Compound  Space group  Functional  Result
ZrCuSiAs-type MnLaAsO  -  r2SCAN meta-GGA  vibrational entropy (50 K) 11.2 J/(mol K); vibrational entropy (100 K) 38.8 J/(mol K); vibrational entropy (200 K) 86.8 J/(mol K); vibrational entropy (298 K) 121.2 J/(mol K); vibrational entropy (600 K) 187.2 J/(mol K); vibrational entropy (1000 K) 237.2 J/(mol K)
CuPdV2S4  P-3m1  PBEsol+DMFT  electronic heat capacity coefficient γ 11.624 mJ/(mol K²)